Simulation summary

HfTi2NiIr2Al3 (Amm2, no. 38); r²SCAN; plasma frequency: 1.45 eV; root-mean-square Fermi velocity: 2.91 ×10⁵ m/s; ρ_0λ product: 70.1 ×10⁻¹⁶ Ω m²; smallest principal plasma frequency: 0.63 eV; ω_p,max: 2.29 eV; resistivity × MFP along the best axis: 29.0 ×10⁻¹⁶ Ω m²
Hf2InSb3 (P-4m2, no. 115); r²SCAN; plasma frequency: 3.78 eV; root-mean-square Fermi velocity: 6.00 ×10⁵ m/s; ρ_0λ product: 22.5 ×10⁻¹⁶ Ω m²; smallest principal plasma frequency: 2.19 eV; ω_p,max: 4.36 eV; resistivity × MFP along the best axis: 17.0 ×10⁻¹⁶ Ω m²
SrAg (Pnma, no. 62); r²SCAN; plasma frequency: 3.46 eV; root-mean-square Fermi velocity: 5.19 ×10⁵ m/s; ρ_0λ product: 22.5 ×10⁻¹⁶ Ω m²; smallest principal plasma frequency: 2.90 eV; ω_p,max: 3.85 eV; resistivity × MFP along the best axis: 18.4 ×10⁻¹⁶ Ω m²
Sc4MoAl3 (I4/mmm, no. 139); r²SCAN; plasma frequency: 2.69 eV; root-mean-square Fermi velocity: 3.71 ×10⁵ m/s; ρ_0λ product: 26.2 ×10⁻¹⁶ Ω m²; smallest principal plasma frequency: 2.68 eV; ω_p,max: 2.70 eV; resistivity × MFP along the best axis: 25.8 ×10⁻¹⁶ Ω m²
Y4AuAl3 (P4/mmm, no. 123); r²SCAN; plasma frequency: 3.30 eV; root-mean-square Fermi velocity: 4.35 ×10⁵ m/s; ρ_0λ product: 21.2 ×10⁻¹⁶ Ω m²; smallest principal plasma frequency: 2.60 eV; ω_p,max: 3.59 eV; resistivity × MFP along the best axis: 17.8 ×10⁻¹⁶ Ω m²
HfTi2Ni2Pd2As4 (Pm, no. 6); r²SCAN; plasma frequency: 1.00 eV; root-mean-square Fermi velocity: 2.29 ×10⁵ m/s; ρ_0λ product: 116 ×10⁻¹⁶ Ω m²; smallest principal plasma frequency: 0.79 eV; ω_p,max: 1.12 eV; resistivity × MFP along the best axis: 87.6 ×10⁻¹⁶ Ω m²
MgPd12Bi3 (P4/mmm, no. 123); r²SCAN; plasma frequency: 2.35 eV; root-mean-square Fermi velocity: 3.84 ×10⁵ m/s; ρ_0λ product: 37.0 ×10⁻¹⁶ Ω m²; smallest principal plasma frequency: 1.71 eV; ω_p,max: 2.61 eV; resistivity × MFP along the best axis: 30.7 ×10⁻¹⁶ Ω m²
MoSi (P4/nmm, no. 129); r²SCAN; plasma frequency: 3.82 eV; root-mean-square Fermi velocity: 5.23 ×10⁵ m/s; ρ_0λ product: 18.3 ×10⁻¹⁶ Ω m²; smallest principal plasma frequency: 3.46 eV; ω_p,max: 4.00 eV; resistivity × MFP along the best axis: 16.9 ×10⁻¹⁶ Ω m²
Au2RhIn (I-4m2); r²SCAN; plasma frequency: 5.97 eV; root-mean-square Fermi velocity: 8.75 ×10⁵ m/s; ρ_0λ product: 12.2 ×10⁻¹⁶ Ω m²; smallest principal plasma frequency: 5.01 eV; ω_p,max: 7.53 eV; resistivity × MFP along the best axis: 7.69 ×10⁻¹⁶ Ω m²
Ba8CuIn2 (C2/m, no. 12); r²SCAN; plasma frequency: 1.22 eV; root-mean-square Fermi velocity: 1.96 ×10⁵ m/s; ρ_0λ product: 67.6 ×10⁻¹⁶ Ω m²; smallest principal plasma frequency: 0.83 eV; ω_p,max: 1.64 eV; resistivity × MFP along the best axis: 40.9 ×10⁻¹⁶ Ω m²
Ag8Ga2Sn (Imm2, no. 44); r²SCAN; plasma frequency: 5.77 eV; root-mean-square Fermi velocity: 9.02 ×10⁵ m/s; ρ_0λ product: 14.0 ×10⁻¹⁶ Ω m²; smallest principal plasma frequency: 4.84 eV; ω_p,max: 6.41 eV; resistivity × MFP along the best axis: 12.1 ×10⁻¹⁶ Ω m²
ScMgRh2 (P4/mmm, no. 123); r²SCAN; plasma frequency: 5.59 eV; root-mean-square Fermi velocity: 7.17 ×10⁵ m/s; ρ_0λ product: 11.7 ×10⁻¹⁶ Ω m²; smallest principal plasma frequency: 5.39 eV; ω_p,max: 5.97 eV; resistivity × MFP along the best axis: 10.4 ×10⁻¹⁶ Ω m²